{"formula": "trigonal AlIn2N3", "sg": "P-3m1", "case": "strained +4.5% in shear between [0001] and [11-20]", "xc": "PBEsol+D3", "E_strain [meV per atom]": 8.542, "shear stress σs [GPa]": 5.439}
{"formula": "hexagonal In2Pt3Sr", "sg": "P6mm", "xc": "PBEsol with the coupling to phonons", "linear specific heat coefficient [mJ/(mol K²)]": 4.89}